YMgNi4 (F-43m) by DFT-r2SCAN => conventional cell volume 334.8 Å³, number of atoms in the cell 24
Fe$_7$Ga$_3$W$_2$ (Immm, no. 71) by DFT-r2SCAN => conventional cell volume 304.6 Å³, number of atoms in the cell 24
spinel In$_2$MgO$_4$ (Fd$\bar{3}$m, no. 227) by SevenNet-0+D3(BJ) (machine-learned potential) => conventional cell volume (Z = 8) 729.7 Å³
AlB2-type B$_2$V (P6/mmm, no. 191) by SCAN => conventional cell volume (3 atoms) 23.15 Å³
Ti4AlC2Se (P-6m2) by DFT-PBEsol => conventional cell volume (Z = 1) 107.0 Å³
ordered HfGe$_{0.5}$Sn$_{0.5}$ (R3m, no. 160) by PET-OMat-S (machine-learned potential) => conventional cell volume (hexagonal axes, 12 atoms) 272.1 Å³, volume per atom 22.67 Å³
S$_5$SbTa (I4mm, no. 107) by MACE-MPA-0 (machine-learned potential) => conventional cell volume 496.7 Å³, number of atoms in the cell 14
S$_5$Sc$_6$ (C2/m, no. 12) by PET-OMat-S (machine-learned potential) => conventional cell volume (Z = 2) 414.5 Å³, volume per atom 18.84 Å³
Cl$_2$CsCu (I$\bar{4}$2d, no. 122) by DFT-PBE => conventional cell volume 471.2 Å³, number of formula units Z 4
Ca4FeCo(CN)4 (C2/m) by DFT-r2SCAN => conventional cell volume 404.0 Å³, number of formula units Z 2, volume per atom 14.43 Å³
BaSrCoMnO5 (Pmmm) by PET-OMat-S (machine-learned potential) => conventional cell volume 123.8 Å³, number of atoms in the cell 9
Cd$_3$HgSe$_5$TeZn$_2$ (Cm, no. 8) by DFT-HSE06 => conventional cell volume (24 atoms) 672.3 Å³, volume per atom 28.01 Å³
Ta3Al5 (Fmm2) by OFR2 => conventional cell volume (32 atoms) 525.3 Å³
SiGe (P63/mmc) by revTPSS => conventional cell volume 70.27 Å³, number of formula units Z 2, volume per atom 17.57 Å³
AlMg$_3$ (Fmmm, no. 69) by rev-vdW-DF2 => conventional cell volume (16 atoms) 333.7 Å³, volume per atom 20.86 Å³
Sb (Fm$\bar{3}$m, no. 225) by SevenNet-l3i5 (machine-learned potential) => conventional cell volume (4 atoms) 109.6 Å³
Na$_6$O$_9$Se$_2$ (Fm$\bar{3}$m, no. 225) by DFT-r2SCAN => conventional cell volume 968.3 Å³, number of formula units Z 4, volume per atom 14.24 Å³
ordered Cd$_{0.8}$Zn$_{0.2}$S$_{0.6}$Se$_{0.4}$ (Cm, no. 8) by PET-MAD-S 1.6 (machine-learned potential) => conventional cell volume 506.6 Å³, number of atoms in the cell 20
MgAg2GeTe4 (I-42m) by TM => conventional cell volume 497.3 Å³, number of formula units Z 2, volume per atom 31.08 Å³
CdO$_2$Pb (P4/nmm, no. 129) by r2SCAN+rVV10 => conventional cell volume (Z = 2) 133.8 Å³, volume per atom 16.72 Å³
CaTiO3 (R-3) by B3LYP => conventional cell volume (hexagonal axes) 370.8 Å³, number of atoms in the cell 30
HfN$_2$Zn (P3m1, no. 156) by r2SCAN+rVV10 => conventional cell volume 47.80 Å³, number of atoms in the cell 4
GeLaLiP$_2$ (Pmmm, no. 47) by DFT-PBE => conventional cell volume (Z = 1) 99.83 Å³
W3SiC4 (P-43m) by DFT-PBEsol => conventional cell volume (Z = 1) 97.19 Å³
MoSeTe (R3m, no. 160) by DFT (LDA) => conventional cell volume (hexagonal axes, 9 atoms) 192.5 Å³
rocksalt AsEr by PET-OMat-S (machine-learned potential) (remark: not the ground state) => conventional cell volume 192.3 Å³, number of formula units Z 4
Ag$_3$Al (Fm$\bar{3}$m, no. 225) by DFT-r2SCAN => conventional cell volume 268.0 Å³, number of atoms in the cell 16
ClH phase III by DFT-r2SCAN => conventional cell volume (Z = 4) 158.3 Å³
BCo (Pnma, no. 62) by SevenNet-0 (machine-learned potential) => conventional cell volume (8 atoms) 61.88 Å³
Cl$_5$Cr$_2$Rb (Cmmm, no. 65) by r2SCAN+U+rVV10 => conventional cell volume 407.5 Å³, number of atoms in the cell 16
CuLi$_2$P (Cmcm, no. 63) by r2SCAN+rVV10 => conventional cell volume (16 atoms) 231.2 Å³, volume per atom 14.45 Å³
Ag$_2$Pd$_2$Zn (I4/mmm, no. 139) by SG4 => conventional cell volume 150.4 Å³, number of atoms in the cell 10